compound; theory; remark; electronic dielectric constant; static dielectric constant
tantalum bismuth oxide glass (Ta0.61Bi0.39O2.11); r²SCAN+rVV10; a learned potential made the glass; 4.69; 27.5
hafnium scandium oxide glass (Hf0.53Sc0.47O1.765); r²SCAN+rVV10; a learned potential made the glass; 4.31; 20.4
SiAlON glass (32.1 at.% Si, 8.5 at.% Al, 23.7 at.% O and 35.6 at.% N); r²SCAN+rVV10; a learned potential made the glass; 3.45; 7.73
SiBON glass (21.8 at.% Si, 19.3 at.% B, 31.8 at.% O and 27.1 at.% N); r²SCAN+rVV10; a learned potential made the glass; 2.82; 5.04
As-S-Ge glass (35 at.% S and 26 at.% Ge, balance As); r²SCAN+rVV10; a learned potential made the glass; 9.11; 12.5
amorphous Hf44Sc44Y12 oxide; r²SCAN+rVV10; a learned potential made the glass; 4.24; 19.4
Ge-S-Te-Se glass (23 at.% S, 22 at.% Te and 11 at.% Se, balance Ge); r²SCAN+rVV10; a learned potential made the glass; 11.4; 19.6
amorphous Si80Zn12P8 oxide; r²SCAN+rVV10; "a learned potential made the glass; the cells have voids"; 2.20; 4.39
amorphous Hf78W22 oxide; r²SCAN+rVV10; a learned potential made the glass; 4.19; 16.1
ZTO glass (Sn:Zn = 53:47); r²SCAN+rVV10; a learned potential made the glass; 4.23; 15.0
amorphous B53Mg47 oxide; r²SCAN+rVV10; a learned potential made the glass; 2.52; 7.48
Ti-Y-O glass (cation ratio Ti:Y = 88:12); r²SCAN+rVV10; a learned potential made the glass; 5.43; 30.4
Se-Sb-Te-Ge glass (25 at.% Sb, 25 at.% Te and 13 at.% Ge, balance Se); r²SCAN+rVV10; a learned potential made the glass; 11.7; 26.2
Si-Zr-Ge-O glass (cation ratio Si:Zr:Ge = 61:21:18); r²SCAN+rVV10; a learned potential made the glass; 2.63; 6.30
hafnium silicon barium aluminum oxide glass (Hf0.67Si0.14Ba0.13Al0.06O1.84); r²SCAN+rVV10; a learned potential made the glass; 3.69; 15.0
amorphous Ti71Zr29 oxide; r²SCAN+rVV10; a learned potential made the glass; 5.30; 27.9
lanthanum titanium zirconium scandium oxide glass (La0.49Ti0.23Zr0.16Sc0.12O1.695); r²SCAN+rVV10; a learned potential made the glass; 4.49; 24.4
amorphous Zr51Si35Hf14 oxide; r²SCAN+rVV10; a learned potential made the glass; 3.67; 15.2
SiCaON glass (28.5 at.% Si, 14.7 at.% Ca, 27.3 at.% O and 29.6 at.% N); r²SCAN+rVV10; a learned potential made the glass; 3.38; 9.78
Zr-Si-O glass (cation ratio Zr:Si = 70:30); r²SCAN+rVV10; a learned potential made the glass; 3.87; 15.8
aluminum silicon bismuth oxide glass (Al0.67Si0.18Bi0.15O1.59); r²SCAN+rVV10; a learned potential made the glass; 3.11; 10.9
B0.611C0.084N0.305:H glass (5 at.% H, mass density 2.771 g cm⁻³); r²SCAN+rVV10; a learned potential made the glass; 8.22; 13.0
silicon germanium magnesium oxide glass (Si0.56Ge0.24Mg0.2O1.8); r²SCAN+rVV10; a learned potential made the glass; 2.44; 5.55
aluminum titanium silicon lanthanum oxide glass (Al0.44Ti0.33Si0.17La0.06O1.75); r²SCAN+rVV10; a learned potential made the glass; 3.60; 14.2